{"formula": "ZrNBr", "sg": "Pmmn, orthorhombic", "case": "H in an interstitial position (H_i)", "xc": "the study of a defect in HSE06 (with r2SCAN+rVV10's lattice and size correction)", "defect's acceptor level by HSE06, above the valence-band top [eV]": 2.60, "defect's deepest level by HSE06, from the nearer band edge [eV]": 0.25, "interstitial hydrogen's donor level below the conduction-band bottom, by HSE06 [eV]": 0.25, "formation energy of interstitial H⁺ at the valence-band top, from H2 gas, by HSE06 [eV]": -0.78}
{"formula": "CsNa2AuS2", "sg": "Pnnm, orthorhombic", "case": "Ca-for-Na substitution (Ca_Na)", "xc": "the study of a defect in HSE06 (with r2SCAN+rVV10's lattice and size correction)", "defect's acceptor level by HSE06, above the valence-band top [eV]": 2.81, "defect's deepest level by HSE06, from the nearer band edge [eV]": 0.48, "dopant donor level below the conduction-band bottom, by HSE06 [eV]": 0.48}
{"formula": "Bi7Ta3O18", "sg": "C2/m, monoclinic", "case": "Fe-for-Bi substitution (Fe_Bi)", "xc": "the study of a defect in HSE06 (with r2SCAN's lattice and size correction)", "defect's acceptor level by HSE06, above the valence-band top [eV]": 1.79, "defect's deepest level by HSE06, from the nearer band edge [eV]": 1.79}
{"formula": "ZnInGeAs3", "sg": "Cm, monoclinic", "case": "Zn-on-Ge antisite defect (Zn_Ge)", "xc": "a hydrogen-like model (on r2SCAN+rVV10's band mass)", "remark": "a hydrogen-like estimate", "defect's acceptor level by HSE06, above the valence-band top [eV]": 0.05, "defect's deepest level by HSE06, from the nearer band edge [eV]": 0.12}